DFT results

CsCl-type caesium iodide (space group Pm-3m) by r²SCANh → highest Γ-point phonon frequency including LO-TO splitting 85.5 cm^-1, longitudinal optical phonon frequency at the Γ point 85.5 cm^-1; vs measured: zone-centre LO phonon 85 cm⁻¹ (CsCl type, infrared reflectivity oscillator fit)
cubic boron monoarsenide (space group F-43m) by GGA-PBE → highest Γ-point phonon frequency including LO-TO splitting 681 cm^-1, longitudinal optical phonon frequency at the Γ point 681 cm^-1; vs measured: zone-centre LO phonon 714 cm⁻¹ (zinc blende, Raman scattering)
rhombohedral Sc$_3$CrO$_6$ (space group R-3) by PBE+D3 → highest Γ-point phonon frequency including LO-TO splitting 710 cm^-1